Within HSEsol, rhombohedral La6WO12 [R-3] is found to have a calculated smallest direct gap of 4.70 eV, a ρ_calc of 6.80 g/cc and a decomposition energy ΔE_d (compound minus competing phases) of -12 meV per atom.
Within r2SCAN meta-GGA, orthorhombic Mg3Ni2In7 [Cmmm] is found to have a plasma frequency ω_p of 6.20 eV, a r.m.s. Fermi speed of 8.84 ×10⁵ m/s, a ρλ of 11.9 ×10⁻¹⁶ Ω m², a min. plasma freq. of 5.73 eV, a maximum plasma energy ħω_p of 6.60 eV and a resistivity–mean free path product along the best axis of 10.8 ×10⁻¹⁶ Ω m².
cubic RhAsSe [P2_13] was studied in SevenNet-l3i5+D3(BJ) (machine-learned potential), where its highest phonon frequency at q = 0 for the cell used in the calculation equals 249.3 cm-1.
triclinic Y5ScWO12 [P1] was studied in DFT (PBEsol) (remark: doubtful), where its directionally averaged hole effective mass (harmonic mean) equals 2.571 m₀.
Within r2SCAN+SOC, trigonal K2TeF6 [P31c] is found to have a spin-splitting energy ΔE (VB) of 4 meV and a conduction-band spin splitting Δ_c of 0.00 meV.
cubic Cs2NaAlH6 [Fm-3m] was studied in DFT-LDA, where its lowest zone-centre optic mode frequency (negative when imaginary) equals 85.26 cm-1, its average electronic part of the relative permittivity equals 4.066, its direction-averaged n(0) equals 2.017 and its birefringence (n_e − n_o) equals 0.000.
Within r2SCAN meta-GGA, tetragonal AuGaAl [P4_2/mmc] is found to have a wavelength at the reflectance minimum of 590 nm and a R_min at the reflectivity dip of 37 %.
Within r2SCAN meta-GGA, orthorhombic CuAl [Pnma] is found to have a maximum phonon frequency of 356 cm-1, a DOS-weighted average phonon frequency ω_av of 209 cm-1, a T_D derived from the average phonon frequency of 401 K, a max. phononic bandgap width of 0 cm-1, an E_ZPE of 38.8 meV per atom and a specific heat c_v at 298 K of 0.501 J/g·K.
Within HSE06 hybrid DFT, monoclinic CuAgCdGeS2Te2 [C2] is found to have a heat of formation of -0.3 eV atom⁻¹.
Within r2SCAN meta-GGA, rhombohedral AuRhF6 [R-3] (evaluated at temperature T = 300 K) is found to have a lattice contribution to the thermal conductivity of 6.1 W/m-K, a lattice thermal conductivity κ_pure of isotopically pure material of 6.1 W/m-K, a lattice thermal conductivity at a crystallite size of 100 nm of 4.7 W/m-K, a lattice thermal diffusivity α_L of 2.3 mm²/s, a C_V/V of 2.69 MJ/(m³ K) and a heat-capacity-weighted anharmonic phonon linewidth as a percentage of frequency of 3.8.
tetragonal Zr2TiAuO [P4/mmm] was studied in r2SCAN meta-GGA, where its unscreened Drude ħω_p equals 3.17 eV, its lowest bulk plasmon energy equals 15.70 eV, its plasmonic quality factor −ε_1/ε_2 at 633 nm equals 0.10, its solar absorptance of an opaque sample equals 43 %, its T_lum (film thickness 10 nm) equals 24 % and its mean imaginary part of the interband dielectric function from 800 to 2500 nm equals 37.
Within r2SCAN meta-GGA, monoclinic HgP2 [P2_1/c] is found to have a calculated smallest direct gap of 0.42 eV and a calculated band gap with SOC of 0.29 eV.
tetragonal Zr2ON2 [I4/mmm] (evaluated at temperature T = 600 K) was studied in r2SCAN meta-GGA, where its median MFP of heat-carrying phonons equals 44 nm, its median group velocity v_g of the heat carriers equals 4.1 km s⁻¹ and its thermal-conductivity-weighted median phonon lifetime equals 9.5 ps.
Within r2SCAN+SOC, p-type conduction in tetragonal Ba3Hf2Se7 [I4/mmm] (remark: The undoped crystal's own electrons and holes change the coefficient by 10 μV/K or more up to 10¹⁸ per cm³ at 600 K and up to 10¹⁹ at 900 K, and the second set's often at heavier doping and lower temperature too. Those values, of which some even have their sign reversed, hang on the gap, and on giving electrons and holes the same relaxation time. r2SCAN usually makes a gap too narrow. HSE06 gives these bands a gap of 0.94 eV) is found to have a peak relaxation-time-normalized power factor at 300 K of 9.3 ×10¹⁰ W/(m K² s), a peak relaxation-time-normalized power factor at 600 K of 25 ×10¹⁰ W/(m K² s) and a peak relaxation-time-normalized power factor at 900 K of 39 ×10¹⁰ W/(m K² s).
Co2AlSi2 (11-20) [P-3m1] on top of InOF (011) [Fddd] was studied in r2SCAN+rVV10 (remark: this method failed a lab check: work of separation), where its work per unit area to separate the interface into two free surfaces equals 1.58 J m-2.
Within r2SCAN meta-GGA, monoclinic YIr3P2 [C2/m] is found to have a number of 4d electrons per yttrium atom in filled states of 2.2, a normalized first moment of the occupied Y 4d projected density of states about E_F of -3.63 eV, a number of 5d electrons per iridium atom in filled states of 7.9, a normalized first moment of the occupied Ir 5d projected density of states about E_F of -3.73 eV, a number of 3p electrons per phosphorus atom in filled states of 3.5 and a normalized first moment of the occupied P 3p projected density of states about E_F of -5.94 eV.
Within r2SCAN meta-GGA, orthorhombic Mn3CP [Cmcm] is found to have an average volume per atom of 11 A^3/atom.
Within r2SCAN+U+rVV10, C6H12N2NiO6 [P21] is found to have an average N Bader charge of -1.17 e, an average H Bader charge of 0.28 e, an average Ni Bader charge of 1.29 e, an average C Bader charge of 0.86 e and an average O Bader charge of -1.25 e.
Within r2SCAN+rVV10, orthorhombic Sn(SCN)F [Pnma] is found to have a maximum phonon frequency of 2176 cm-1, a maximum ω_LO(Γ) of 2176 cm-1, a DOS-weighted average phonon frequency ω_av of 369 cm-1, a T_D derived from the average phonon frequency of 707 K, a max. phononic bandgap width of 1242 cm-1 and an E_ZPE of 68.6 meV per atom.
triclinic C9H9ClN4O [P-1] was studied in r2SCAN+rVV10, where its nearest-neighbour bond length d(H–N) equals 1.02 angstrom, its nearest-neighbour bond length d(C–H) equals 1.08 angstrom, its nearest-neighbour bond length d(C–O) equals 1.23 angstrom, its nearest-neighbour bond length d(C–N) equals 1.30 angstrom, its closest C–C contact distance equals 1.39 angstrom and its nearest-neighbour bond length d(C–Cl) equals 1.74 angstrom.
Hf migration by the interstitial mechanism in ZnO (wurtzite, charge +4) was studied in RPA+ on HSE06's orbitals (remark: this method missed its lab check), where its migration energy barrier E_m within the (0 0 1) plane equals 1.98 eV.
Within r2SCAN meta-GGA, rhombohedral GdOF [R-3m] (evaluated at temperature T = 300 K) is found to have a lattice contribution to the thermal conductivity of 6.8 W/m-K, a lattice thermal conductivity κ_pure of isotopically pure material of 6.9 W/m-K, a lattice thermal conductivity at a crystallite size of 100 nm of 4.7 W/m-K, a lattice thermal diffusivity α_L of 2.7 mm²/s, a C_V/V of 2.54 MJ/(m³ K) and a heat-capacity-weighted anharmonic phonon linewidth as a percentage of frequency of 2.6.
Within r2SCAN+rVV10 with HSE06 band edges, BaSnO3 (100) [Pm-3m] covered by ZnRh2O4 (100) [Fd-3m] is found to have a VBO (ZnRh2O4 relative to BaSnO3) of -0.0888 eV and a CBO (ZnRh2O4 relative to BaSnO3) of 0.261 eV.
Within r2SCAN meta-GGA, orthorhombic YRuCu [Imma] is found to have a number of 4d electrons per yttrium atom in filled states of 2.2, a normalized first moment of the occupied Y 4d projected density of states about E_F of -2.50 eV, a number of 4d electrons per ruthenium atom in filled states of 7.4, a normalized first moment of the occupied Ru 4d projected density of states about E_F of -2.44 eV, a number of 3d electrons per copper atom in filled states of 9.7 and a normalized first moment of the occupied Cu 3d projected density of states about E_F of -3.31 eV.
orthorhombic Zr5Al3 [Fmmm] was studied in EAM (force field) (remark: doubtful: it relaxed to a cell whose proportions differ from the given one's by over 8%), where its θ_D from the mean sound velocity equals 224.2 K.
orthorhombic MgP2 [Pna2_1] (evaluated at temperature T = 600 K) was studied in r2SCAN meta-GGA, where its cubic anharmonic force as a percentage of the harmonic force at classical thermal displacements equals 25, its percent of heat-carrying phonon scattering due to four-phonon processes equals 14 and its coherence contribution to lattice thermal conductivity in percent equals 3.
Within HSE06+SOC, electrons in the conduction band of hexagonal CaGa2P2 [P6_3/mmc] is found to have a thermopower at 300 K for a doping level of 1e+18 cm⁻³ of -548 uV/K, a thermopower at 300 K for a doping level of 1e+19 cm⁻³ of -351 uV/K, a thermopower at 300 K for a doping level of 1e+20 cm⁻³ of -167 uV/K and a thermopower at 300 K for a doping level of 1e+21 cm⁻³ of -41 uV/K.
Within r2SCAN meta-GGA, a Hf5Si3/Si (110) Schottky contact, with Ir segregation is found to have an interfacial energy γ of 0.41 J m-2.
Within r2SCAN shifted to the HSE06 gap, monoclinic CaSn2F6 [C2/c] is found to have a RI (long-wavelength limit) of 1.78, a high-frequency dielectric constant of 3.18, an index of refraction at 589 nm of 1.84, an optical anisotropy Δn in the long-wavelength limit of 0.081, an optical anisotropy Δn (589 nm) of 0.101 and an Abbe number of 21.
Within r2SCAN meta-GGA, orthorhombic SrPtSn2 [Cmcm] is found to have an ε_2 at 0.5 eV excluding the intraband (Drude) term of 42, an ε_2 at 0.75 eV excluding the intraband (Drude) term of 28, an ε_2 at 1 eV excluding the intraband (Drude) term of 25, an ε_2 at 1.25 eV excluding the intraband (Drude) term of 16, an ε_2 at 1.5 eV excluding the intraband (Drude) term of 12 and an ε_2 at 2 eV excluding the intraband (Drude) term of 12.
tetragonal Au3BiTe4 [I4/mmm] (in the In3BiTe4 lattice) was studied in r2SCAN meta-GGA, where its calculated band-gap energy equals 0.0 eV.
An O interstitial (O_i) in orthorhombic Sb2O3 [Pccn] (at the chemical potential limit most favorable to the defect) was studied in r2SCAN with HSE06 band edges (remark: further charges may be stable), where its defect formation energy at mid-gap equals 1.17 eV.